Computed values

Within r2SCAN, Ca₄IrO₆ in No. 167 (temp. 600 K) is found to have a lattice thermal conductivity along the a axis of 1.8 W m-1 K-1, a κ_lat (b axis) of 1.8 W m-1 K-1 and a κL,c of 3.0 W m-1 K-1. Cs18Br19 in P2/m was studied in HSE06, where its calculated VBM–CBM gap equals 3.2 eV.